Computed values

According to r2SCAN+rVV10, monoclinic vanadium platinum selenide (VPt2Se6) (#12) has a unit cell volume of 377.4 Å³, a number of formula units Z of 2 and a volume per atom of 20.96 Å³. At the r2SCAN+rVV10 level, MgMn2F6 (R-3) shows a unit cell volume (hexagonal axes) of 384.8 Å³ and a number of formula units Z of 3.